First-principles data

1. MoSe₄Sn (I4̄, tetragonal): DFT-LDA minimum optical phonon frequency ω_min at the Γ point (imaginary modes negative) 15.64 cm-1
2. Ag₂AlCu (I4̄m2, tetragonal): r2SCAN meta-GGA minimum optical phonon frequency ω_min at the Γ point (imaginary modes negative) 104.2 cm-1
3. AgMo3 (P4/mmm): DFT (PBEsol) minimum optical phonon frequency ω_min at the Γ point (imaginary modes negative) 146.7 cm-1
4. Ir₂NiPtSi₄ (Pm, monoclinic): PET-OMat-S (machine-learned potential) minimum optical phonon frequency ω_min at the Γ point (imaginary modes negative) 75.08 cm-1
5. HfNiSi (F-43m), at 4 GPa: DFT (PBE) minimum optical phonon frequency ω_min at the Γ point (imaginary modes negative) 245.3 cm-1
6. AsCTi₂ (R3̄m, rhombohedral): DFT (PBEsol) minimum optical phonon frequency ω_min at the Γ point (imaginary modes negative) 172.6 cm-1, e-ph resistivity at 300 K (I ∥ ab) 53.12 micro-ohm cm, e-ph resistivity at 300 K (I ∥ c) 151.6 micro-ohm cm, electron-phonon coupling strength λ 1.317, electronic mean free path ℓ at 300 K 1.549 nm
7. clausthalite (lead(II) selenide), (001)-plane biaxial strain: -0.8%: DFT-LDA minimum optical phonon frequency ω_min at the Γ point (imaginary modes negative) 40.06 cm-1
8. CNbSi (P4/nmm, tetragonal): PET-MAD-S 1.6 (machine-learned potential) minimum optical phonon frequency ω_min at the Γ point (imaginary modes negative) 70.14 cm-1